First-principles data

r²SCAN run on Ba3Ru2O7 (I4/mmm), (101) surface, ending in half a plane of Ba over O, Ba and O finished: tensile surface stress averaged over directions = 1.9 N/m
DD-RSH-CAM run on Li2CdSiS4 (Pmn21), S vacancy, site 4b at 0.22 0.83 0.88 (remark: further charges may be stable) finished: transition level above valence band (-1/-2) = 4.58 eV, transition level below conduction band (-1/-2) = 0.19 eV
HSE06 run on GaMo4Te4Se4 (F-43m), (100) surface, ending in Te2Se2 over 2 Mo, from the bulk band edges finished: surface ionization energy = 5.4 eV
r²SCAN with HSE06 band edges run on monoclinic aluminum orthoniobate, silicon atom occupying an aluminum lattice site (SiAl) (remark: further charges may be stable) finished: zero phonon line (hole capture at charge 0) = 4.40 eV, relaxation energy (hole capture at charge 0) = 0.85 eV, mean phonon energy (hole capture at charge 0) = 90 meV, lower bound on the Huang Rhys factor (hole capture at charge 0) = 9.4, classical barrier to nonradiative capture (hole capture at charge 0) = 3.69 eV, emission peak if radiative (hole capture at charge 0) = 3.55 eV